1. trigonal ordered Mg0.25Zn0.75O [#156]: CHGNet 0.3.0 (machine-learned potential) unit cell volume 98.87 Å³, number of atoms in the cell 8
2. Cu2Si [Cmcm]: PET-MAD-S 1.6 (machine-learned potential) conventional cell volume 142.7 Å³, number of atoms in the cell 12
3. ZrTi3O8 [P1]: DFT-PBEsol unit cell volume 121.9 Å³, number of formula units Z 1, volume per atom 10.16 Å³
4. α-quartz GeO2: DFT (LDA) unit-cell volume (9 atoms) 111.5 Å³
5. orthorhombic Ca3CoAl4O10 [#29]: r2SCAN+U cell volume V 918.7 Å³, number of atoms in the cell 72, volume per atom 12.76 Å³
6. Ge3CSi12 [Pm]: DFT-PBEsol unit cell volume 305.4 Å³, number of atoms in the cell 16, volume per atom 19.09 Å³
7. rhombohedral Lu2TeS [#160]: PET-OMat-S (machine-learned potential) unit cell volume (hexagonal axes) 279.3 Å³, number of formula units Z 3
8. trigonal Cs6Te2SeS [#143]: hybrid DFT (HSE06) unit-cell volume 481.4 Å³, number of formula units Z 1
9. rhombohedral SnBiSe3 [#148]: BEEF-vdW unit cell volume (hexagonal axes) 991.0 Å³, number of formula units Z 6
10. hexagonal HgAlSe [#187]: DFT (r2SCAN) cell volume V 168.7 Å³, number of atoms in the cell 6, volume per atom 28.12 Å³
11. In4GeBi2Te [I-42m]: DFT (r2SCAN) unit cell volume (16 atoms) 569.9 Å³
12. tetragonal ZnInGaSe4 [#82]: r2SCAN+rVV10 unit-cell volume (Z = 2) 356.7 Å³, volume per atom 25.48 Å³
13. rhombohedral NaKF2 [#166]: SCAN+rVV10 cell volume (hexagonal axes) 177.2 Å³, number of formula units Z 3
14. rhombohedral Li2ZrTeO6 [#146]: r2SCAN+rVV10 unit cell volume (hexagonal axes) 318.3 Å³, number of atoms in the cell 30
15. monoclinic Cd2Hg2S2TeSe [#6]: DFT-PBE cell volume 238.7 Å³, number of formula units Z 1, volume per atom 29.84 Å³
16. orthorhombic NiPt3S4 [#69]: TM volume of the unit cell 565.0 Å³, number of atoms in the cell 32
17. tetragonal Hf3Cr2C2N3 [#107]: DFT-PBEsol cell volume V (20 atoms) 213.9 Å³
18. Cs2SnI6 double perovskite: DFT-PBEsol unit cell volume (36 atoms) 1542 Å³
19. orthorhombic Sc4BiSe3 [#69]: DFT-PBEsol cell volume V 685.2 Å³, number of atoms in the cell 32, volume per atom 21.41 Å³
20. triclinic LiWS2 [#2]: DFT (r2SCAN) unit cell volume (Z = 4) 249.8 Å³
21. hexagonal HfZr2W3N6 [#174]: DFT-PBEsol conventional cell volume (12 atoms) 138.9 Å³
22. tetragonal RbKPb2I6 [#123]: DFT-PBE volume of the unit cell 526.0 Å³, number of formula units Z 1
23. triclinic Cs2CdPbO4 [#2]: MACE-MPA-0 (machine-learned potential) cell volume V (Z = 3) 449.1 Å³
24. hexagonal Ta6FeSb2 [#189]: hybrid DFT (HSE06) cell volume 160.1 Å³, number of atoms in the cell 9, volume per atom 17.79 Å³
25. tetragonal Sc4AsSe4 [#87]: DFT (r2SCAN) cell volume V (Z = 2) 404.5 Å³, volume per atom 22.47 Å³
26. rhombohedral ordered In1.5Ga0.5O3 [#146]: DFT (LDA) cell volume V (hexagonal axes) 352.4 Å³, number of atoms in the cell 30, volume per atom 11.75 Å³
27. hexagonal LiMgAlH6 [#173]: DFT (r2SCAN) volume of the unit cell (18 atoms) 185.6 Å³, volume per atom 10.31 Å³
28. trigonal Sr2PbMgNb2O9 [#164]: r2SCAN+rVV10 cell volume V (Z = 1) 192.2 Å³, volume per atom 12.81 Å³
29. rhombohedral ordered Sn0.25Si0.75C [#160]: DFT-PBEsol unit cell volume (hexagonal axes) 300.9 Å³, number of atoms in the cell 24, volume per atom 12.54 Å³
30. ZrZn2Ga [P4/mmm]: DFT (r2SCAN) unit cell volume 65.64 Å³, number of atoms in the cell 4
31. alpha-NaAlO2: DFT-PBE cell volume V (hexagonal axes) 117.1 Å³, number of formula units Z 3
32. orthorhombic ordered Mg0.5Zn0.5S0.5Se0.5 [#25]: PET-OMat-S (machine-learned potential) unit cell volume 93.60 Å³, number of atoms in the cell 4